Computed values

compound  space group  theory  result
VTiN₂  I4₁/amd  r2SCAN  unit cell volume 148.6 Å³; number of formula units Z 4
CuNCO  P2₁/m  r2SCAN+D3(BJ)  unit cell volume 102.3 Å³; number of formula units Z 2; volume per atom 12.79 Å³
InGe3Te  P63mc  r2SCAN+rVV10  unit cell volume (20 atoms) 550.4 Å³
SnFe₂Ba₃O₉  P3̄m1  MACE-MPA-0 (machine-learned potential)  unit cell volume (Z = 1) 205.2 Å³